Calculated properties

[DD-RSH-CAM] As4Mg (space group P4_12_12, No. 92), O at the As position, at (0.02, 0.9, 0.13) on the 8b Wyckoff position: ε(0/+) − E_v = 0.41 eV, E_c − ε(0/+) = 1.06 eV, ε(-/0) − E_v = 0.77 eV, E_c − ε(-/0) = 0.70 eV
[r2SCAN+U] melilite-type CoK2O7V2: volume per atom = 16.6 Å³/atom